DFT results

RaPuF6 [#166] by r²SCAN => unit cell volume (hexagonal axes) 679.4 Å³, number of atoms in the cell 24
wurtzite CuCl by PET-MAD-S 1.6+D3(BJ) (machine-learned potential) => unit cell volume (4 atoms) 75.08 Å³, volume per atom 18.77 Å³
marcasite-type RuAs2 [Pnnm] by PET-OMat-S (machine-learned potential) => unit cell volume 103.1 Å³, number of formula units Z 2, volume per atom 17.19 Å³
half-Heusler MnPtSn by PBE => unit-cell volume (12 atoms) 240.2 Å³
CsCu2F7 [Cmmm] by r²SCAN => volume of the conventional unit cell 572.4 Å³, number of formula units Z 4
RuIr [#187] by PET-OMAD-S (machine-learned potential) => cell volume V 27.31 Å³, number of formula units Z 1, volume per atom 13.65 Å³
Ag3BiSe4 [#215] by PBEsol => cell volume V 218.7 Å³, number of formula units Z 1
GaSb by PET-MAD-S 1.6 (machine-learned potential) => unit cell volume (Z = 4) 231.3 Å³
Cs2AgAsCl6 [P4mm] by r2SCAN+rVV10 => volume of the unit cell (Z = 1) 282.0 Å³
SrHfPd2 [#123] by r²SCAN => volume of the unit cell (Z = 1) 86.76 Å³
Ti2PdAu2 [#63] by r²SCAN => cell volume (Z = 4) 328.4 Å³, volume per atom 16.42 Å³
CsCl-type YMg by PET-OMAD-S (machine-learned potential) => conventional cell volume (Z = 1) 53.08 Å³, volume per atom 26.54 Å³
CdHgS2 [R3m] by rev-vdW-DF2 => unit-cell volume (hexagonal axes) 289.4 Å³, number of formula units Z 3
Zn2Si2P3Sb [#5] by PBEsol => cell volume V 328.3 Å³, number of formula units Z 2
LaZr2Pb [#63] by MACE-MPA-0 (machine-learned potential) => cell volume (Z = 4) 453.9 Å³
SrSnS2 [#166] by r²SCAN => conventional cell volume (hexagonal axes, 12 atoms) 318.1 Å³
monticellite (CaMgSiO4) [#62] by r²SCAN => unit cell volume 339.9 Å³, number of atoms in the cell 28
Fe4SbAs [#74] by PBEsol => unit cell volume 333.9 Å³, number of formula units Z 4
ScGa3O6 [#8] by PBE => cell volume (20 atoms) 220.5 Å³
CsLaGeS4 [P21] by PBE => unit cell volume (Z = 2) 429.0 Å³, volume per atom 30.64 Å³
Cd2GeSiN4 [#121] by PET-OMat-S (machine-learned potential) => conventional cell volume 204.6 Å³, number of formula units Z 2
AsCu3 [#221] by PBEsol => cell volume (4 atoms) 50.14 Å³
tetradymite (Te2Bi2S) by r2SCAN+D3(BJ) => cell volume (hexagonal axes, Z = 3) 477.2 Å³
CdHf2Mo [P4/mmm] by LAK => cell volume V 83.40 Å³, number of formula units Z 1
NbSi2 [#63] by r2SCAN+SOC => unit-cell volume (12 atoms) 180.2 Å³
TiCo2Ge [#123] by PBEsol => unit cell volume (Z = 1) 48.61 Å³
Cu2CoSnSe4 [I-4] by r²SCAN => unit cell volume 361.8 Å³, number of formula units Z 2
Ru7Mn3 [#156] by PBEsol => unit cell volume 125.1 Å³, number of formula units Z 1
KGaO2 [#194] by LDA => conventional cell volume 93.35 Å³, number of formula units Z 2
HfGaAl [Imma] by SG4 => unit cell volume 198.9 Å³, number of atoms in the cell 12
ZrW2N3 [#71] by r²SCAN => volume of the conventional unit cell (Z = 2) 130.2 Å³
Cu2BeF6 [#14] by r2SCAN+rVV10 => volume of the unit cell 389.9 Å³, number of atoms in the cell 36